Calculated properties

| Formula | Space group | Functional | Result |
|---|---|---|---|
| trigonal Ag3Rh2Mg4 | P-3m1 | PET-MAD-S 1.6 (machine-learned potential) | conventional cell volume 145.6 Å³; number of formula units Z 1 |
| NaInBr2 | R-3m | r2SCAN+rVV10 | conventional cell volume (hexagonal axes, 12 atoms) 362.2 Å³ |
| tetragonal Sc4InN5 | I4/m | r2SCAN | conventional cell volume 234.3 Å³; number of formula units Z 2 |
| orthorhombic CGeSi3 | Imm2 | PET-MAD-S 1.6 (machine-learned potential) | conventional cell volume 317.2 Å³; number of atoms in the cell 20 |
| Rh | Fm-3m | PBE | conventional cell volume 56.47 Å³; number of atoms in the cell 4 |
| antiperovskite Li3TeH | - | PET-OMat-S (machine-learned potential) | conventional cell volume 73.49 Å³; number of formula units Z 1; volume per atom 14.70 Å³ |
| hexagonal GeCu | P63/mmc | optB88-vdW | conventional cell volume (Z = 2) 64.73 Å³; volume per atom 16.18 Å³ |
| LaCuOS | P4/nmm | r2SCAN | conventional cell volume (Z = 2) 135.9 Å³ |